Crystal	Symmetry	System	Method	Remark	Result
ordered Ga0.2Al0.8P	No. 44	n-type conduction	r2SCAN + spin-orbit coupling	-	largest ratio of power factor to scattering time at 300 K 8.5 ×10¹⁰ W/(m K² s); largest ratio of power factor to scattering time at 600 K 23 ×10¹⁰ W/(m K² s); largest ratio of power factor to scattering time at 900 K 47 ×10¹⁰ W/(m K² s)
Mg(H2PO4)2·4H2O	P-1	holes	HSE06 + spin-orbit coupling	The holes are so heavy that they may hop rather than move in bands, which the calculation assumes	largest ratio of power factor to scattering time at 300 K 3.1 ×10¹⁰ W/(m K² s); largest ratio of power factor to scattering time at 600 K 2.7 ×10¹⁰ W/(m K² s); largest ratio of power factor to scattering time at 900 K 3.0 ×10¹⁰ W/(m K² s)
Zn4B6O12Te	No. 217	n-type conduction	r2SCAN + spin-orbit coupling	-	largest ratio of power factor to scattering time at 300 K 2.7 ×10¹⁰ W/(m K² s); largest ratio of power factor to scattering time at 600 K 7.3 ×10¹⁰ W/(m K² s); largest ratio of power factor to scattering time at 900 K 13 ×10¹⁰ W/(m K² s)
CuAuSe4	P21/m	electrons	HSE06 + spin-orbit coupling	-	largest ratio of power factor to scattering time at 600 K 15 ×10¹⁰ W/(m K² s); largest ratio of power factor to scattering time at 900 K 27 ×10¹⁰ W/(m K² s)
SrAgSF	No. 129	holes	r2SCAN + spin-orbit coupling	-	largest ratio of power factor to scattering time at 300 K 17 ×10¹⁰ W/(m K² s); largest ratio of power factor to scattering time at 600 K 29 ×10¹⁰ W/(m K² s); largest ratio of power factor to scattering time at 900 K 37 ×10¹⁰ W/(m K² s)
Zn3GaB6PO12	R3m	electrons	r2SCAN + spin-orbit coupling	-	largest ratio of power factor to scattering time at 300 K 3.1 ×10¹⁰ W/(m K² s); largest ratio of power factor to scattering time at 600 K 8.6 ×10¹⁰ W/(m K² s); largest ratio of power factor to scattering time at 900 K 16 ×10¹⁰ W/(m K² s)
Na2Pd(SeO4)2	No. 2	n-type conduction	HSE06 + spin-orbit coupling	The electrons are so heavy that they may hop rather than move in bands, which the calculation assumes	largest ratio of power factor to scattering time at 300 K 9.2 ×10¹⁰ W/(m K² s); largest ratio of power factor to scattering time at 600 K 14 ×10¹⁰ W/(m K² s); largest ratio of power factor to scattering time at 900 K 14 ×10¹⁰ W/(m K² s)
orthorhombic-I zirconium(IV) oxide	No. 61	holes	HSE06 + spin-orbit coupling	-	largest ratio of power factor to scattering time at 300 K 13 ×10¹⁰ W/(m K² s); largest ratio of power factor to scattering time at 600 K 24 ×10¹⁰ W/(m K² s); largest ratio of power factor to scattering time at 900 K 33 ×10¹⁰ W/(m K² s)
Mg3Se2S	No. 9	n-type conduction	HSE06 + spin-orbit coupling	-	highest power factor normalised by the relaxation time at 300 K with a Seebeck coefficient of magnitude no less than 100 microvolts per K 2.0 ×10¹⁰ W/(m K² s); highest power factor normalised by the relaxation time at 600 K with a Seebeck coefficient of magnitude no less than 100 microvolts per K 5.5 ×10¹⁰ W/(m K² s)
niobium vanadium oxide NbVO5	No. 62	holes	r2SCAN + spin-orbit coupling	-	largest ratio of power factor to scattering time at 300 K 11 ×10¹⁰ W/(m K² s); largest ratio of power factor to scattering time at 600 K 20 ×10¹⁰ W/(m K² s); largest ratio of power factor to scattering time at 900 K 24 ×10¹⁰ W/(m K² s)
Be2Si2AsP3	C2	electrons	HSE06 + spin-orbit coupling	-	highest power factor normalised by the relaxation time at 300 K with a Seebeck coefficient of magnitude no less than 100 microvolts per K 5.3 ×10¹⁰ W/(m K² s); highest power factor normalised by the relaxation time at 600 K with a Seebeck coefficient of magnitude no less than 100 microvolts per K 23 ×10¹⁰ W/(m K² s); highest power factor normalised by the relaxation time at 900 K with a Seebeck coefficient of magnitude no less than 100 microvolts per K 52 ×10¹⁰ W/(m K² s)
Mg2V2O7	C2/c	holes	r2SCAN + spin-orbit coupling	The holes are so heavy that they may hop rather than move in bands, which the calculation assumes	largest ratio of power factor to scattering time at 300 K 7.5 ×10¹⁰ W/(m K² s)
strontium copper phosphide SrCuP	No. 194	holes	r2SCAN + spin-orbit coupling	The undoped crystal's own electrons and holes change the coefficient by 10 μV/K or more up to 10²⁰ per cm³ at 300 K, up to 10²⁰ at 600 K and up to 10²⁰ at 900 K, and the second set's often at heavier doping and lower temperature too. Those values hang on the overlap, and on giving electrons and holes the same relaxation time. r2SCAN can close a real gap. HSE06 gives these bands a gap of 0.35 eV	largest ratio of power factor to scattering time at 300 K 4.0 ×10¹⁰ W/(m K² s); largest ratio of power factor to scattering time at 900 K 26 ×10¹⁰ W/(m K² s)
SrCuSF	No. 129	holes	HSE06 + spin-orbit coupling	-	largest ratio of power factor to scattering time at 300 K 18 ×10¹⁰ W/(m K² s); largest ratio of power factor to scattering time at 600 K 32 ×10¹⁰ W/(m K² s); largest ratio of power factor to scattering time at 900 K 43 ×10¹⁰ W/(m K² s)
Yb-Mg-Bi compound YbMg2Bi2	No. 164	n-type conduction	r2SCAN + spin-orbit coupling	The undoped crystal's own electrons and holes change the coefficient by 10 μV/K or more up to 10²⁰ per cm³ at 300 K, up to 10²⁰ at 600 K and up to 10²¹ at 900 K, and the second set's often at heavier doping and lower temperature too. Those values hang on the overlap, and on giving electrons and holes the same relaxation time. r2SCAN can close a real gap	largest ratio of power factor to scattering time at 300 K 11 ×10¹⁰ W/(m K² s); largest ratio of power factor to scattering time at 600 K 37 ×10¹⁰ W/(m K² s); largest ratio of power factor to scattering time at 900 K 66 ×10¹⁰ W/(m K² s)
caesium hexachlorogermanate	No. 225	holes	HSE06 + spin-orbit coupling	-	largest ratio of power factor to scattering time at 300 K 23 ×10¹⁰ W/(m K² s); largest ratio of power factor to scattering time at 600 K 32 ×10¹⁰ W/(m K² s); largest ratio of power factor to scattering time at 900 K 34 ×10¹⁰ W/(m K² s)
calcium palladium oxide Ca2Pd3O8	No. 166	n-type conduction	HSE06 + spin-orbit coupling	-	largest ratio of power factor to scattering time at 300 K 24 ×10¹⁰ W/(m K² s); largest ratio of power factor to scattering time at 600 K 36 ×10¹⁰ W/(m K² s); largest ratio of power factor to scattering time at 900 K 39 ×10¹⁰ W/(m K² s)
Ruddlesden-Popper Rb3Cd2Cl7	-	holes	HSE06 + spin-orbit coupling	-	largest ratio of power factor to scattering time at 300 K 28 ×10¹⁰ W/(m K² s); largest ratio of power factor to scattering time at 600 K 38 ×10¹⁰ W/(m K² s); largest ratio of power factor to scattering time at 900 K 42 ×10¹⁰ W/(m K² s)
Ag2SnTe2S	No. 36	n-type conduction	r2SCAN + spin-orbit coupling	The undoped crystal's own electrons and holes change the coefficient by 10 μV/K or more up to 10¹⁸ per cm³ at 300 K, up to 10¹⁹ at 600 K and up to 10¹⁹ at 900 K, and the second set's often at heavier doping and lower temperature too. Those values hang on the gap, and on giving electrons and holes the same relaxation time. r2SCAN usually makes a gap too narrow. HSE06 gives these bands a gap of 0.52 eV	largest ratio of power factor to scattering time at 300 K 6.8 ×10¹⁰ W/(m K² s); largest ratio of power factor to scattering time at 600 K 13 ×10¹⁰ W/(m K² s); largest ratio of power factor to scattering time at 900 K 17 ×10¹⁰ W/(m K² s)
SrSb2F12	No. 2	holes	HSE06 + spin-orbit coupling	The holes are so heavy that they may hop rather than move in bands, which the calculation assumes	largest ratio of power factor to scattering time at 300 K 6.2 ×10¹⁰ W/(m K² s); largest ratio of power factor to scattering time at 600 K 7.2 ×10¹⁰ W/(m K² s)
barium zirconium oxide Ba4ZrO6	No. 167	holes	r2SCAN + spin-orbit coupling	-	largest ratio of power factor to scattering time at 300 K 5.1 ×10¹⁰ W/(m K² s); largest ratio of power factor to scattering time at 600 K 10 ×10¹⁰ W/(m K² s); largest ratio of power factor to scattering time at 900 K 13 ×10¹⁰ W/(m K² s)
BaAuSeF	No. 67	n-type conduction	HSE06 + spin-orbit coupling	-	largest ratio of power factor to scattering time at 300 K 5.5 ×10¹⁰ W/(m K² s); largest ratio of power factor to scattering time at 600 K 17 ×10¹⁰ W/(m K² s); largest ratio of power factor to scattering time at 900 K 28 ×10¹⁰ W/(m K² s)
Ba3Sr3Sb2N2	No. 194	holes	HSE06 + spin-orbit coupling	-	highest power factor normalised by the relaxation time at 300 K with a Seebeck coefficient of magnitude no less than 100 microvolts per K 3.1 ×10¹⁰ W/(m K² s)
Sr3Al2As4	C2/c	electrons	r2SCAN + spin-orbit coupling	-	highest power factor normalised by the relaxation time at 300 K with a Seebeck coefficient of magnitude no less than 100 microvolts per K 9.0 ×10¹⁰ W/(m K² s)